Simulation summary

We ran r2SCAN+U on AmMoO4 in C2/c (remark: Five compounds that might be among its lowest competing phases went uncalculated, so the energy above the hull may be too low) and found that its energy above the ground-state hull is 20 meV atom⁻¹. We ran r2SCAN with HSE06 band edges on F on Te's site in CuGaTeS in Cc and found that its (−/+) defect level above the top of the valence band is 0.96 eV and its (−/+) defect level below the bottom of the conduction band is 0.66 eV.